## ZrNiZn5 in P4/mmm, #123
r2SCAN meta-GGA results
L*: 75
CIELAB a*: -4
yellowness (b*): 4
chroma (C*ab): 5

## Sr2Zn2In in Cmmm, #65
r2SCAN meta-GGA results
L*: 76
CIELAB a*: 9
yellowness (b*): -1
chroma (C*ab): 9

## MgIrSn4 in I4/mcm, #140
r2SCAN meta-GGA results
L*: 82
CIELAB a*: 1
yellowness (b*): 2
chroma (C*ab): 2

## V5C2 in C2/c, #15
r2SCAN meta-GGA results
L*: 80
CIELAB a*: 1
yellowness (b*): 0.00
chroma (C*ab): 1

## Mg5Ag2 in C2/c, #15
r2SCAN meta-GGA results
L*: 93
CIELAB a*: 0.00
yellowness (b*): 0.00
chroma (C*ab): 1

## La3Ni2Ru2P4 in P-3m1, #164
r2SCAN meta-GGA results
L*: 71
CIELAB a*: -1
yellowness (b*): -1
chroma (C*ab): 1

## NiZn2Ga in P63/mmc
r2SCAN meta-GGA results
L*: 79
CIELAB a*: -3
yellowness (b*): -2
chroma (C*ab): 3

## Ti6CN3 in P21/m, #11
r2SCAN meta-GGA results
L*: 76
CIELAB a*: 1
yellowness (b*): 4
chroma (C*ab): 4